{"formula": "Au3 La1 Si1", "sg": "I4mm, tetragonal", "xc": "r²SCAN", "convex hull distance ΔE_hull [meV/atom]": 2, "cohesive energy (E_coh) [eV/atom]": 4.45, "DOS at the Fermi level [per eV per atom]": 0.49, "Sommerfeld constant without mass enhancement [mJ/(mol K²)]": 5.80, "mass per unit volume [g/cm^3]": 12, "spin-orbit-corrected formation energy per atom [eV/atom]": -0.704}
{"formula": "Ag1 In2 Na3", "sg": "Fd3̄m, cubic", "xc": "r²SCAN", "convex hull distance ΔE_hull [meV/atom]": 0.0, "cohesive energy (E_coh) [eV/atom]": 2.01, "DOS at the Fermi level [per eV per atom]": 0.36, "Sommerfeld constant without mass enhancement [mJ/(mol K²)]": 5.10, "mass per unit volume [g/cm^3]": 4.24}
{"formula": "TaRhPt2", "sg": "P4/mmm", "xc": "r²SCAN", "convex hull distance ΔE_hull [meV/atom]": 28, "cohesive energy (E_coh) [eV/atom]": 6.91, "DOS at the Fermi level [per eV per atom]": 0.19, "Sommerfeld constant without mass enhancement [mJ/(mol K²)]": 1.76, "mass per unit volume [g/cm^3]": 18.41, "spin-orbit-corrected formation energy per atom [eV/atom]": -0.718}
{"formula": "Ba1 In1 P1 Ru1", "sg": "P4/nmm, tetragonal", "xc": "r²SCAN+rVV10", "convex hull distance ΔE_hull [meV/atom]": 116, "cohesive energy (E_coh) [eV/atom]": 4.58, "DOS at the Fermi level [per eV per atom]": 0.26, "Sommerfeld constant without mass enhancement [mJ/(mol K²)]": 2.48, "mass per unit volume [g/cm^3]": 6.30}